First-principles data

At the r²SCAN level, AgTa on amorphous HfO2 (remark: a learned potential made the glass; this method failed a lab check: effective work function on HfO₂) shows an effective work function of 3.840 eV.
According to r²SCAN, ReNi5Al (P4/mmm) (on the lattice of MnNi5Al) has an elastic Debye temperature of 360.6 K.
According to r²SCAN, Mo3 O12 Rb2 Zr1 (C2/c, #15) has an electron density of states mass of 3.3 m_e, an effective density of conduction states at 300 K of 1.5e+20 per cm³, a distance to the next conduction band of 0.07 eV, a hole mass of 22 m_e, a hole density of states mass of 13 m_e and an effective density of valence states at 300 K of 1.1e+21 per cm³.
At the r²SCAN level, zinc monoxide (P6$_3$mc, #186) (remark: signs depend on the cell's orientation) shows a piezoelectric stress coefficient (e15) of -0.50 C/m², a piezoelectric stress coefficient (e31) of -0.57 C/m² and a piezoelectric stress coefficient (e33) of 1.12 C/m².
At the r²SCAN+rVV10 level, In1 Sc1 Te3 (R3m, #160) shows an exfoliation energy of 22.8 meV/Å² and an exfoliation energy without the dispersion term of 9.14 meV/Å².
According to r²SCAN+rVV10, Ag(111) on GdNbO$_4$(22$\bar{1}$), fit 4 has a shortest distance across of 2.22 Å and an interface dipole of 0.322 eV.
According to r²SCAN, BiRuS (P21/c) (at 600 K) has a frequency below which heat is carried in 100 nm grains (50%) of 59 cm-1 and a frequency below which heat is carried in 100 nm grains (90%) of 106 cm-1.
According to r²SCAN, Pt1 Rh6 W5 (Immm, #71) has an interband ε2 (3 eV) of 27 and an interband ε2 (5 eV) of 12.
At the r²SCAN level, Cu4 Sn4 Tb3 (Immm, #71) (remark: 4f levels left out) shows a calculated band gap of 0.0 eV.
According to PET-MAD-S 1.6 (machine-learned potential), the (100) surface of CaPtH4 (Immm) (3.9 Å film) has a surface energy of 0.4 J/m2.
At the r²SCAN level, Mg2Rh5B3 (P4/mbm) shows a resistivity times mean free path along worst axis of 22.2 ×10⁻¹⁶ Ω m².
According to r²SCAN, LaRhIn5 (P4/mmm) has a bulk modulus of 73 GPa.
According to r²SCAN+rVV10, Ag1 Ca1 K1 O4 Sn1 (P2$_1$/c, #14) has a shear modulus of 36 GPa and a Young's modulus of 97 GPa.
At the r²SCAN level, Al5 Fe6 Mo1 (Immm, #71) shows a log moment slope with log volume of 2.06 and a hydrostatic bulk modulus of 120 GPa.
According to r²SCAN, Cs1 O4 Pd2 Rb1 (Amm2, #38) has a mean Bader charge (Cs) of 0.86 e, a mean Bader charge (Rb) of 0.88 e, a mean Bader charge (Pd) of 1.01 e and a mean Bader charge (O) of -0.94 e.
According to r²SCAN+rVV10 with HSE06 band edges, Ti(0001) on a MgTiO$_3$(0001) substrate (remark: this method failed a lab check: a barrier's change between two metals on one substrate) has an electron barrier of 0.555 eV and a hole barrier of 4.71 eV.